At the RPA+ on r²SCAN's orbitals level, K interstitial migration in gallium phosphide (GaP) (q = +1) shows a ΔEm for three-dimensional migration of 1.23 eV.